Computed values

We ran SevenNet-0 (machine-learned potential) on NaBiTi2O6 (P4mm) and found that its enthalpy of formation is -2.5 eV/atom.
When spinel ZnSc2Se4 is calculated with DFT-r2SCAN, the enthalpy of formation is -1.6 eV/atom.
We ran DFT-r2SCAN on monoclinic YPS (P2_1/m) and found that its enthalpy of formation is -3.5 eV/atom.
We ran SOGGA on Cd3HgSb4P4 (R3m) and found that its enthalpy of formation is 0.1 eV/atom.
When tetragonal V6Cr3MoAl2 (I4mm) is calculated with DFT-HSE06, the enthalpy of formation is 0.1 eV/atom.
We ran DFT-r2SCAN on orthorhombic TaIrZn (Cmcm) and found that its enthalpy of formation is -0.5 eV/atom.
When PdPtB (Cm) is calculated with PET-MAD-S 1.6 (machine-learned potential), the enthalpy of formation is -0.3 eV/atom.
We ran MS-B86bl on BaYCu2Ge2 (P-3m1) and found that its enthalpy of formation is -0.6 eV/atom.
We ran DFT-HSE06 on TiTa2ON4 (Cmcm) and found that its enthalpy of formation is -1.5 eV/atom.
We ran r²SCAN+rVV10 on trigonal PtIn2Te2Se2 (P3m1) and found that its enthalpy of formation is -0.5 eV/atom.
When monoclinic Tb2PdGe2 (C2/m) is calculated with DFT-r2SCAN, the enthalpy of formation is -1.0 eV/atom.
We ran DFT-r2SCAN on tetragonal CaAuGa6 (P4/mmm) and found that its enthalpy of formation is -0.3 eV/atom.
When YIrSe2S (Pnma) is calculated with HSE06+D3, the enthalpy of formation is -1.4 eV/atom.
When orthorhombic NiZnP (Pnma) is calculated with r²SCAN+rVV10, the enthalpy of formation is -0.3 eV/atom.
When rhombohedral BaMnF6 (R-3m) is calculated with r²SCAN+U, the enthalpy of formation is -3.3 eV/atom.
When tetragonal MgZn8 (I4/mmm) is calculated with DFT-r2SCAN, the enthalpy of formation is 0.0 eV/atom.
When monoclinic Cs2KPa3S8 (Cm) is calculated with r²SCAN+rVV10, the enthalpy of formation is -1.7 eV/atom.
We ran DFT-r2SCAN on monoclinic Cs4RbReO6 (C2/m) and found that its enthalpy of formation is -1.8 eV/atom.
We ran DFT-HSE06 on tetragonal V4MoAl (P4/mmm) and found that its enthalpy of formation is -0.2 eV/atom.
As measured, TiAl (δ) has a formation enthalpy of -73.9 kJ/mol. We ran DFT-r2SCAN on orthorhombic titanium monoaluminide (Pmma) and found that its enthalpy of formation is -0.4 eV/atom.
When tetragonal Fr3Ca2Cl7 (I4/mmm) is calculated with r²SCAN+rVV10, the enthalpy of formation is -2.6 eV/atom.
We ran r²SCAN+U on triclinic V2O3F3 (P1) and found that its enthalpy of formation is -2.7 eV/atom.
We ran r²SCAN+U on triclinic FeVMoO7 (P-1) and found that its enthalpy of formation is -2.0 eV/atom.
We ran r²SCAN+U on trigonal GdFeTeO6 (P-31c) and found that its enthalpy of formation is -2.2 eV/atom.
When orthorhombic Hf3Ni2Ge3 (Cmcm) is calculated with DFT-r2SCAN, the enthalpy of formation is -0.7 eV/atom.
We ran r²SCAN+rVV10 on hexagonal Mo10P7 (P-6) (ISPIN = 1) and found that its enthalpy of formation is -0.6 eV/atom.
We ran DFT (LDA) on C6H2B2Cl2O4 (P-1) and found that its enthalpy of formation is -0.9 eV/atom.
We ran r²SCAN+rVV10 on Sc2GeSe (I41/amd) and found that its enthalpy of formation is -1.5 eV/atom.
When MgGeAl2In2O8 (Cm) is calculated with BLYP (remark: doubtful: it includes the strain energy of another functional's geometry), the enthalpy of formation is -2.1 eV/atom.
Experiment gives AlP (F-43m) a formation enthalpy of -39.3 kcal/mol, or -0.852 eV/atom (298 K). We ran r²SCAN+rVV10 on NiAs-type aluminum monophosphide and found that its enthalpy of formation is -0.4 eV/atom.
When monoclinic Na2PdO3 (C2/m) is calculated with DFT-r2SCAN, the enthalpy of formation is -1.2 eV/atom.
When NpI2Cl5 (P-1) is calculated with r²SCAN+rVV10, the enthalpy of formation is -1.4 eV/atom.